First-principles data

ScCl3·6H2O (P21/c) was studied in r2SCAN+rVV10, where its computed Eg^dir equals 4.98 eV.
FrCr3S5 (C2/m) was studied in r2SCAN, where its computed Eg^dir equals 1.42 eV and its computed Eg^SOC equals 1.19 eV.